According to r2SCAN, ordered Hf0.5Zr1.5CSb (P3m1) has a field gradient Vzz (Hf) of 6.32 ×10²¹ V/m², a field gradient's asymmetry (Hf) of 0.00, a quadrupole coupling size (Hf) of 515 MHz and a highest NQR line (Hf) of 110 MHz.
At the r2SCAN level, La5Ta2O12 (C2/m) shows a field gradient Vzz (Ta) of -22.3 ×10²¹ V/m², a field gradient's asymmetry (Ta) of 0.41, a quadrupole coupling size (Ta) of 1712 MHz and a highest NQR line (Ta) of 361 MHz.
At the r2SCAN level, LaAgAu4Ga2 (R-3m) shows a field gradient Vzz (La) of 0.76 ×10²¹ V/m², a field gradient's asymmetry (La) of 0.00, a quadrupole coupling size (La) of 3.79 MHz, a highest NQR line (La) of 0.811 MHz, a field gradient Vzz (Ag) of 2.57 ×10²¹ V/m² and a field gradient's asymmetry (Ag) of 0.00.
At the r2SCAN level, PdPtGa2 (P21) shows a field gradient Vzz (Pd) of 1.27 ×10²¹ V/m², a field gradient's asymmetry (Pd) of 0.37, a quadrupole coupling size (Pd) of 20.2 MHz and a highest NQR line (Pd) of 5.91 MHz.
According to r2SCAN+rVV10, RbAgCu2Cl4 (I222) has a field gradient Vzz (Rb) of 1.62 ×10²¹ V/m², a field gradient's asymmetry (Rb) of 0.19, a quadrupole coupling size (Rb) of 5.24 MHz, a highest NQR line (Rb) of 2.64 MHz, a field gradient Vzz (Ag) of -2.82 ×10²¹ V/m² and a field gradient's asymmetry (Ag) of 0.39.
At the r2SCAN level, YPdGe3 (Cmmm) shows a field gradient Vzz (Y) of 1.28 ×10²¹ V/m², a field gradient's asymmetry (Y) of 0.02, a field gradient Vzz (Pd) of -5.08 ×10²¹ V/m², a field gradient's asymmetry (Pd) of 0.21, a quadrupole coupling size (Pd) of 81.0 MHz and a highest NQR line (Pd) of 24.1 MHz.
At the r2SCAN level, Ti5NbIr6 (Immm) shows a field gradient Vzz (Nb) of 3.57 ×10²¹ V/m², a quadrupole coupling size (Nb) of 27.6 MHz and a highest NQR line (Nb) of 4.58 MHz.
At the r2SCAN level, VNi2Ir8 (C2/m) shows a field gradient Vzz (V) of -0.49 ×10²¹ V/m², a field gradient's asymmetry (V) of 0.20, a quadrupole coupling size (V) of 0.612 MHz, a highest NQR line (V) of 0.131 MHz, a field gradient Vzz (Ni) of -1.44 ×10²¹ V/m² and a field gradient's asymmetry (Ni) of 0.86.
At the r2SCAN+rVV10 level, CsTlO (C2/m) shows a field gradient Vzz (O) of -2.37 ×10²¹ V/m², a field gradient's asymmetry (O) of 0.34, a quadrupole coupling size (O) of 1.47 MHz and a highest NQR line (O) of 0.431 MHz.
According to r2SCAN, Pd8Te2Se (C2/m) has a field gradient Vzz (Te) of 5.51 ×10²¹ V/m², a field gradient's asymmetry (Te) of 0.30, a field gradient Vzz (Se) of -12.6 ×10²¹ V/m² and a field gradient's asymmetry (Se) of 0.12.
According to r2SCAN, Ti2BiSb (Pbcm) has a field gradient Vzz (Bi) of 10.3 ×10²¹ V/m², a field gradient's asymmetry (Bi) of 0.69, a quadrupole coupling size (Bi) of 105 MHz, a highest NQR line (Bi) of 16.8 MHz, a field gradient Vzz (Sb) of -2.09 ×10²¹ V/m² and a field gradient's asymmetry (Sb) of 0.93.
According to r2SCAN, YRuPd2Ga4 (R-3m) has a field gradient Vzz (Pd) of -0.96 ×10²¹ V/m², a field gradient's asymmetry (Pd) of 0.00, a quadrupole coupling size (Pd) of 15.3 MHz and a highest NQR line (Pd) of 4.59 MHz.
At the r2SCAN level, Na2Sc2TiSe6 (C2/m) shows a field gradient Vzz (Na) of -0.29 ×10²¹ V/m², a field gradient's asymmetry (Na) of 0.09, a quadrupole coupling size (Na) of 0.732 MHz, a highest NQR line (Na) of 0.366 MHz, a field gradient Vzz (Sc) of -0.40 ×10²¹ V/m² and a field gradient's asymmetry (Sc) of 0.91.
According to r2SCAN, Ta6WRh (I4/mmm) has a field gradient Vzz (W) of -32.8 ×10²¹ V/m², a field gradient's asymmetry (W) of 0.00, a field gradient Vzz (Rh) of 2.05 ×10²¹ V/m² and a field gradient's asymmetry (Rh) of 0.00.
At the r2SCAN level, RhAsS (Pca21) shows a field gradient Vzz (S) of 7.21 ×10²¹ V/m², a field gradient's asymmetry (S) of 0.07, a quadrupole coupling size (S) of 12.1 MHz and a highest NQR line (S) of 6.06 MHz.
At the r2SCAN level, NaAg2F3 (Pmmn) shows a field gradient Vzz (Na) of 0.49 ×10²¹ V/m², a field gradient's asymmetry (Na) of 0.09, a quadrupole coupling size (Na) of 1.23 MHz, a highest NQR line (Na) of 0.615 MHz, a field gradient Vzz (Ag) of 4.18 ×10²¹ V/m² and a field gradient's asymmetry (Ag) of 0.96.
According to r2SCAN, Sc4AlSnN (Cmcm) has a field gradient Vzz (Al) of -0.36 ×10²¹ V/m², a field gradient's asymmetry (Al) of 0.04, a quadrupole coupling size (Al) of 1.28 MHz, a highest NQR line (Al) of 0.385 MHz, a field gradient Vzz (Sn) of -3.94 ×10²¹ V/m² and a field gradient's asymmetry (Sn) of 0.08.
According to r2SCAN, Fe2Co3Ni2 (C2/m) has a field gradient Vzz (Fe) of 1.59 ×10²¹ V/m², a field gradient's asymmetry (Fe) of 0.16, a field gradient Vzz (Ni) of -1.44 ×10²¹ V/m², a field gradient's asymmetry (Ni) of 0.26, a quadrupole coupling size (Ni) of 5.62 MHz and a highest NQR line (Ni) of 2.84 MHz.
At the r2SCAN+rVV10 level, BaAg2SiSe3S (Cm) shows a field gradient Vzz (Si) of -0.93 ×10²¹ V/m², a field gradient's asymmetry (Si) of 0.85, a field gradient Vzz (S) of 9.51 ×10²¹ V/m², a field gradient's asymmetry (S) of 0.80, a quadrupole coupling size (S) of 16.0 MHz and a highest NQR line (S) of 8.78 MHz.
At the r2SCAN+rVV10 level, SrInSnH (P3m1) shows a field gradient Vzz (Sr) of 2.64 ×10²¹ V/m², a field gradient's asymmetry (Sr) of 0.00, a quadrupole coupling size (Sr) of 19.5 MHz, a highest NQR line (Sr) of 3.25 MHz, a field gradient Vzz (In) of 7.63 ×10²¹ V/m² and a field gradient's asymmetry (In) of 0.00.
At the r2SCAN+rVV10 level, Al2SnCl8 (C2/c) shows a field gradient Vzz (Al) of 1.01 ×10²¹ V/m², a field gradient's asymmetry (Al) of 0.41, a quadrupole coupling size (Al) of 3.58 MHz, a highest NQR line (Al) of 1.04 MHz, a field gradient Vzz (Sn) of 2.16 ×10²¹ V/m² and a field gradient's asymmetry (Sn) of 0.06.
According to r2SCAN, Ca3Bi2O7 (Cmc21) has a field gradient Vzz (Bi) of -11.9 ×10²¹ V/m², a field gradient's asymmetry (Bi) of 0.32, a quadrupole coupling size (Bi) of 122 MHz and a highest NQR line (Bi) of 20.1 MHz.
At the r2SCAN level, Hf3VC2As2 (P3m1) shows a field gradient Vzz (V) of -1.21 ×10²¹ V/m², a field gradient's asymmetry (V) of 0.50, a quadrupole coupling size (V) of 1.52 MHz and a highest NQR line (V) of 0.318 MHz.
At the r2SCAN level, LaCoRuGa2 (I-4m2) shows a field gradient Vzz (Ga) of -4.19 ×10²¹ V/m², a field gradient's asymmetry (Ga) of 0.70, a quadrupole coupling size (Ga) of 17.3 MHz and a highest NQR line (Ga) of 9.34 MHz.
At the r2SCAN+U level, K2TlPu3O12 (R-3m) shows a field gradient Vzz (K) of -0.58 ×10²¹ V/m², a field gradient's asymmetry (K) of 0.00, a quadrupole coupling size (K) of 0.839 MHz, a highest NQR line (K) of 0.419 MHz, a field gradient Vzz (Tl) of -5.89 ×10²¹ V/m² and a field gradient's asymmetry (Tl) of 0.00.
At the r2SCAN level, FePt8Ga2 (C2/m) shows a field gradient Vzz (Fe) of -4.13 ×10²¹ V/m², a field gradient's asymmetry (Fe) of 0.06, a field gradient Vzz (Ga) of -5.76 ×10²¹ V/m², a field gradient's asymmetry (Ga) of 0.38, a quadrupole coupling size (Ga) of 23.8 MHz and a highest NQR line (Ga) of 12.2 MHz.
At the r2SCAN level, Ag2Al (Pnma) shows a field gradient Vzz (Al) of 0.40 ×10²¹ V/m², a field gradient's asymmetry (Al) of 0.93, a quadrupole coupling size (Al) of 1.44 MHz and a highest NQR line (Al) of 0.384 MHz.
According to r2SCAN, Zr4In5Ga2 (P2/m) has a field gradient Vzz (Ga) of 3.03 ×10²¹ V/m², a field gradient's asymmetry (Ga) of 0.58, a quadrupole coupling size (Ga) of 12.5 MHz and a highest NQR line (Ga) of 6.60 MHz.
At the r2SCAN level, Tm4RhIn (F-43m) shows a field gradient Vzz (Rh) of 10.7 ×10²¹ V/m², a field gradient's asymmetry (Rh) of 0.00, a field gradient Vzz (In) of 11.2 ×10²¹ V/m², a field gradient's asymmetry (In) of 0.00, a quadrupole coupling size (In) of 208 MHz and a highest NQR line (In) of 34.7 MHz.
According to r2SCAN, BaAgScSe2S (Cmcm) has a field gradient Vzz (Sc) of 1.39 ×10²¹ V/m², a field gradient's asymmetry (Sc) of 0.04, a quadrupole coupling size (Sc) of 7.40 MHz, a highest NQR line (Sc) of 1.59 MHz, a field gradient Vzz (Se) of 6.73 ×10²¹ V/m² and a field gradient's asymmetry (Se) of 0.64.
At the r2SCAN level, La3Zn3Si2 (Cmcm) shows a field gradient Vzz (Si) of 1.64 ×10²¹ V/m² and a field gradient's asymmetry (Si) of 0.88.
According to r2SCAN, Rb2RuBr2F4 (P-1) has a field gradient Vzz (Rb) of 2.79 ×10²¹ V/m², a field gradient's asymmetry (Rb) of 0.77, a quadrupole coupling size (Rb) of 9.01 MHz, a highest NQR line (Rb) of 4.93 MHz, a field gradient Vzz (Ru) of 18.4 ×10²¹ V/m² and a field gradient's asymmetry (Ru) of 0.26.